Simulation summary

rhombohedral Na$_3$Tl$_3$MnBr$_8$ in R$\bar{3}$m; HSE06; calculated band-gap energy 3.52 eV